DFT results

Within r2SCANh, YAg40Sb7S32 [Cm] is found to have a volume of the unit cell (160 atoms) of 3418 Å³. TiNiCu2 [F-43m] was studied in MS1, where its volume of the unit cell equals 195.2 Å³ and its number of formula units Z equals 4. BaPt [P63/mmc] was studied in r2SCAN+rVV10, where its volume of the unit cell equals 119.5 Å³, its number of atoms in the cell equals 4 and its volume per atom equals 29.87 Å³. Within r2SCAN+U, Mn2Fe3W(PO4)6 [R3] is found to have a volume of the unit cell (hexagonal axes) of 1347 Å³ and a number of atoms in the cell of 108. Within PBEsol, TiZn4 [Imma] is found to have a volume of the unit cell (Z = 4) of 286.4 Å³ and a volume per atom of 14.32 Å³. SrCaIrGaO6 [Cm] was studied in MACE-MPA-0 (machine-learned potential), where its volume of the unit cell (Z = 2) equals 241.8 Å³. Ba2Lu2O5 [Ima2] was studied in r2SCAN, where its volume of the unit cell (Z = 4) equals 643.7 Å³ and its volume per atom equals 17.88 Å³. Within r2SCAN, Hf2Ni2Zn3 [C2/m] is found to have a volume of the unit cell (14 atoms) of 208.3 Å³ and a volume per atom of 14.88 Å³. Y3PtAl5 [P-62m] was studied in r2SCAN, where its volume of the unit cell equals 185.1 Å³ and its number of atoms in the cell equals 9. Within PBEsol, SnGeSiN4 [Cm] is found to have a volume of the unit cell of 292.4 Å³, a number of atoms in the cell of 28 and a volume per atom of 10.44 Å³. Ac2PtSi3 [P6/mmm] was studied in r2SCAN, where its volume of the unit cell equals 284.5 Å³ and its number of atoms in the cell equals 12. Within r2SCAN+U+rVV10, Rb4Mn3Br12 [C2/m] is found to have a volume of the unit cell of 1170 Å³, a number of formula units Z of 2 and a volume per atom of 30.80 Å³. GeH2 [Pnma] was studied in r2SCAN (remark: doubtful: it relaxed to a cell whose proportions differ from the given one's by over 8%), where its volume of the unit cell equals 156.7 Å³ and its number of formula units Z equals 4. Within r2SCAN+U, V2OF5 [P1] is found to have a volume of the unit cell (24 atoms) of 299.8 Å³ and a volume per atom of 12.49 Å³. ZnSiN2 [R3m] was studied in optB88-vdW, where its volume of the unit cell (hexagonal axes, Z = 3) equals 129.8 Å³. TaMo5 [P2/m] was studied in EAM (force field), where its volume of the unit cell equals 95.63 Å³ and its number of atoms in the cell equals 6. Within r2SCAN+rVV10, KTl3V2Sb2O12 [Pm] is found to have a volume of the unit cell of 331.6 Å³ and a number of atoms in the cell of 20. Within PBEsol, Ti2Cr3 [I4/mmm] is found to have a volume of the unit cell of 129.1 Å³ and a number of atoms in the cell of 10. SrCa2Ag2Zn [C2/m] was studied in r2SCAN, where its volume of the unit cell equals 633.7 Å³ and its number of atoms in the cell equals 24. Hf3ZnN [Pm-3m] was studied in HISS+SOC, where its volume of the unit cell (Z = 1) equals 83.28 Å³ and its volume per atom equals 16.66 Å³. Within PET-OMAD-S (machine-learned potential), TiCd [P4/nmm] is found to have a volume of the unit cell of 72.69 Å³, a number of atoms in the cell of 4 and a volume per atom of 18.17 Å³. Within PBE, Li2CuO2 [Immm] is found to have a volume of the unit cell (Z = 2) of 100.5 Å³ and a volume per atom of 10.05 Å³. Within r2SCAN+rVV10, Na5InSe4 [Pbca] is found to have a volume of the unit cell of 2287 Å³ and a number of atoms in the cell of 80. Within r2SCAN, SrTcO3 [Pnma] is found to have a volume of the unit cell of 247.4 Å³, a number of formula units Z of 4 and a volume per atom of 12.37 Å³. Within r2SCAN+SOC, Ge3Sn6C [R3m] is found to have a volume of the unit cell (hexagonal axes) of 824.1 Å³ and a number of atoms in the cell of 30. TlGeI3 [R3c] was studied in r2SCAN, where its volume of the unit cell (hexagonal axes, 30 atoms) equals 1288 Å³ and its volume per atom equals 42.93 Å³. NbGe7C8 [P3m1] was studied in r2SCAN, where its volume of the unit cell (Z = 1) equals 196.0 Å³. Within r2SCAN, CdAl2 [Fm-3m] is found to have a volume of the unit cell (Z = 4) of 251.2 Å³. HgO2 [Pa-3] was studied in MACE-MPA-0 (machine-learned potential), where its volume of the unit cell equals 178.4 Å³ and its number of formula units Z equals 4. ZnMn2O4 [I41/amd] was studied in PBE0, where its volume of the unit cell (Z = 4) equals 302.4 Å³. Within PET-MAD-S 1.6 (machine-learned potential), WMo4C3 [I4/mcm] is found to have a volume of the unit cell of 366.1 Å³ and a number of atoms in the cell of 32. Within HSE06, SbAs3N4O4 [P1] is found to have a volume of the unit cell (Z = 1) of 196.9 Å³.